{"formula": "orthorhombic Mo₂IrNi", "sg": "Pmmm", "xc": "PET-OMAD-S (machine-learned potential)", "lowest optical phonon at the zone centre (negative if imaginary) [cm⁻¹]": 122.1, "mean linear thermal expansion coefficient at 300 K [10⁻⁶/K]": 7.658, "mean Grüneisen parameter at 300 K": 2.241, "heat capacity at constant pressure at 300 K [J/(mol K)]": 95.56, "entropy at 298.15 K [J/(mol K)]": 126.56}